{"formula": "Ca3S4Sr", "sg": "P4/mmm", "xc": "PET-OMat-S (machine-learned potential)", "unit cell volume [Å³]": 196.6, "number of formula units Z": 1}
{"formula": "KCu3S2", "sg": "C2/m", "xc": "r2SCAN", "unit cell volume [Å³]": 426.5, "number of atoms in the cell": 24, "volume per atom [Å³]": 17.77}
{"formula": "LaNSr", "sg": "P4/nmm", "xc": "r2SCANh", "unit cell volume (Z = 2) [Å³]": 184.7}
{"formula": "rocksalt LaTe", "sg": "Fm-3m", "xc": "PET-MAD-S 1.6 (machine-learned potential)", "unit cell volume (8 atoms) [Å³]": 268.4, "volume per atom [Å³]": 33.55}
{"formula": "Mg2PtZn3", "sg": "R-3m", "xc": "PET-OMat-S (machine-learned potential)", "unit cell volume (hexagonal axes) [Å³]": 294.6, "number of atoms in the cell": 18, "volume per atom [Å³]": 16.37}
{"formula": "F16SeW3", "sg": "P1", "xc": "r2SCAN+rVV10", "unit cell volume [Å³]": 303.2, "number of formula units Z": 1}
{"formula": "As4BeMgPb2", "sg": "I-4", "xc": "r2SCAN", "unit cell volume (16 atoms) [Å³]": 418.2}
{"formula": "Ge3PbSSeTe2", "sg": "Pmm2", "xc": "PBE", "unit cell volume [Å³]": 215.2, "number of formula units Z": 1, "volume per atom [Å³]": 26.90}
{"formula": "CaGaN", "sg": "P4/nmm", "xc": "SevenNet-l3i5 (machine-learned potential)", "unit cell volume [Å³]": 97.81, "number of atoms in the cell": 6}
{"formula": "HgNp2Br6", "sg": "P-31m", "xc": "r2SCAN+rVV10", "unit cell volume (9 atoms) [Å³]": 358.7, "volume per atom [Å³]": 39.86}
{"formula": "RbMgSbBr6", "sg": "P312", "xc": "r2SCAN+D3(BJ)", "unit cell volume (Z = 1) [Å³]": 322.0}
{"formula": "Nb2O11Te3", "sg": "P21212", "xc": "r2SCAN", "unit cell volume [Å³]": 495.4, "number of atoms in the cell": 32}